Computed values

crystal, symmetry, method, "first phononic band gap edge ratio from a machine-learned interatomic potential (upper/lower, 1 when there is no gap)", vibrational zero-point energy calculated with a machine learning force field [meV per atom], "S_vib (298 K, MLIP) [J/(mol K)]"
ZrPb3O5, P21/c, "PET-MAD, harmonic, on a structure that the potential relaxed and DFT didn't", 1, 50.9, 244.8